| crystal | symmetry | method | result |
|---|---|---|---|
| monoclinic yttrium cyanamide | C2/m, #12 | DFT-HSE06 | conventional cell volume (Z = 2) 280.5 Å³ |
| Sc3SiN | P4/mbm | r²SCAN+rVV10 | cell volume (10 atoms) 161.8 Å³ |